DFT results

Crystal; Space group; System; Theory; Surface relaxation Δz of the outer Cu atoms (relative to the slab center, outward positive) [angstrom]
CaCuRhO4; Imma; (101) surface, ending in half a plane of Cu over Ca; r2SCAN; -0.60